[PBEsol0+SOC] In4GaN5 (space group I-4, tetragonal): conventional cell volume = 283.9 Å³, number of formula units Z = 2, volume per atom = 14.19 Å³